Computed values

We ran r2SCAN on LuBiAl2O6 (R3, no. 146) and found that its unit-cell volume (hexagonal axes) is 315.2 Å³ and its number of atoms in the cell is 30.
We ran PET-OMAD-S (machine-learned potential) on WIr (P4/mmm) and found that its unit-cell volume (Z = 1) is 29.47 Å³.